zinc hexafluorostannate (ZnSnF₆) in R3̄
functional: HSE06 hybrid DFT
unit cell volume (hexagonal axes, 24 atoms): 349.2 Å³